First-principles data

Formula & Space group & Theory & Result \\
\hline
C$_{11}$H$_{10}$Cl$_2$N$_2$NiO & P-1, No. 2 & r2SCAN+rVV10 shifted to the HSE06 gap & calculated absorption onset energy minus bandgap 0.59 eV; photon energy at which the direct absorption coefficient reaches 10 μm⁻¹ 4.29 eV; direct-transition absorption coefficient α(589 nm) 0.00 per μm; ideal solar cell efficiency for a 0.5 μm thick absorber with direct absorption only 3.9 % \\
CaY$_3$Zr$_2$N$_6$ & C2/m, No. 12 & DFT (r2SCAN) & plasma frequency ω$_p$ 3.78 eV; RMS Fermi velocity 7.25 ×10⁵ m/s; resistivity–mean free path product (ρλ) 25.6 ×10⁻¹⁶ Ω m²; minimum plasma energy ħω_p 3.19 eV; plasma frequency along the direction where it is highest 4.10 eV; figure of merit ρλ along the optimal transport axis 22.2 ×10⁻¹⁶ Ω m² \\
K$_4$MnRu$_4$(CO$_3$)$_8$·8H$_2$O & P-1, No. 2 & r2SCAN+U+rVV10 & K 3p PDOS per atom integrated over occupied states 6.0; centroid of the occupied K 3p PDOS (E$_{VBM}$ = 0) -12.60 eV; Mn 3d PDOS per atom integrated over occupied states 5.2; centroid of the occupied Mn 3d PDOS (E$_{VBM}$ = 0) -2.54 eV; Ru 4d PDOS per atom integrated over occupied states 6.4; centroid of the occupied Ru 4d PDOS (E$_{VBM}$ = 0) -2.67 eV \\
NbRuPtCu & Pmmm, No. 47 & DFT (r2SCAN) & density of states within about 0.2 eV of the Fermi energy 0.235 states/eV per atom; Fermi-surface average of v$_F$ 5.104 10⁵ m/s \\